First-principles data

Crystal	Symmetry	System	Theory	Tensile surface stress τ averaged over in-plane directions [N/m]
PbBiVO5	C2/m	(001) surface, ending in O over V	r2SCAN	-0.1